Q: What does GGA-PBE give for Al2Te3 [P61, No. 169]?
A: The unit cell volume (Z = 6) is 988.2 Å³.

Q: What does DFT-LDA give for Zr4PdHg [P4/mmm]?
A: The unit cell volume is 119.2 Å³, the number of formula units Z is 1 and the volume per atom is 19.87 Å³.

Q: What does r²SCAN give for Cu3Au6Ga2 [P-1]?
A: The unit cell volume (Z = 1) is 172.8 Å³.

Task: estimate the r²SCAN result for MnTi2O4 [Fd-3m, No. 227].
Answer: unit cell volume 628.9 Å³ and number of formula units Z 8

Q: What does HSE give for Zn3PbHg2S6 [P1, No. 1]?
A: The unit cell volume (12 atoms) is 287.6 Å³.

Q: What does r²SCAN give for Zr8AsP3 [I4mm]?
A: The unit cell volume (24 atoms) is 453.8 Å³.

Task: estimate the r²SCAN result for Au3Cu7 [C2/m, No. 12].
Answer: unit cell volume (20 atoms) 268.1 Å³

Task: estimate the r²SCAN result for Fe2GeAs3 [P21, No. 4].
Answer: unit cell volume 186.5 Å³ and number of formula units Z 2

Q: What does r²SCAN give for TlVF3 [P63/mmc]?
A: The unit cell volume is 162.3 Å³, the number of atoms in the cell is 10 and the volume per atom is 16.23 Å³.

Q: What does r2SCAN+D4 give for Ga3AlNSb2As [Pm]?
A: The unit cell volume is 171.9 Å³ and the number of formula units Z is 1.

Q: What does optB86b-vdW give for ordered YSi0.5Ge0.5 [Amm2, No. 38]?
A: The unit cell volume is 175.9 Å³ and the number of atoms in the cell is 8.

Task: estimate the GGA-PBEsol result for Ga3AlN4 [P3m1].
Answer: unit cell volume 89.21 Å³, number of formula units Z 1 and volume per atom 11.15 Å³

Q: What does r²SCAN give for CsRhS2 [R3m, No. 160]?
A: The unit cell volume (hexagonal axes) is 270.5 Å³ and the number of atoms in the cell is 12.

Q: What does r²SCAN give for Ba2InRhO6 [Fm-3m, No. 225]?
A: The unit cell volume (Z = 4) is 552.8 Å³ and the volume per atom is 13.82 Å³.

Task: estimate the r²SCAN result for HfMn2P2 [I4/mmm, No. 139].
Answer: unit cell volume 128.4 Å³, number of atoms in the cell 10 and volume per atom 12.84 Å³

Task: estimate the HSE result for Sr2Zn4AlSn3 [P-4m2, No. 115].
Answer: unit cell volume 235.7 Å³ and number of atoms in the cell 10

Task: estimate the HSEsol result for AgBeP [P4/nmm, No. 129].
Answer: unit cell volume 88.14 Å³ and number of formula units Z 2

Task: estimate the GGA-PBE result for ScYAl2O6 [P-3m1, No. 164].
Answer: unit cell volume 113.1 Å³ and number of formula units Z 1

Task: estimate the PET-MAD-S 1.6 (machine-learned potential) result for SnGeS4 [P21].
Answer: unit cell volume (12 atoms) 328.2 Å³

Q: What does r2SCAN+SOC give for Heusler NbRu2Ga?
A: The unit cell volume is 233.4 Å³, the number of formula units Z is 4 and the volume per atom is 14.59 Å³.

Q: What does r2SCAN+U give for Mg2MnVO4 [Pmma, No. 51]?
A: The unit cell volume is 158.7 Å³, the number of atoms in the cell is 16 and the volume per atom is 9.920 Å³.

Q: What does r2SCAN+rVV10 give for KIrTe2 [R-3m, No. 166]?
A: The unit cell volume (hexagonal axes) is 331.6 Å³ and the number of atoms in the cell is 12.

Q: What does GGA-PBEsol give for Ga3Al2AsNP3 [C2221, No. 20]?
A: The unit cell volume (Z = 4) is 732.8 Å³ and the volume per atom is 18.32 Å³.

Q: What does PET-OMat-S (machine-learned potential) give for Fe2CoIr6 [P-31m]?
A: The unit cell volume is 122.9 Å³ and the number of atoms in the cell is 9.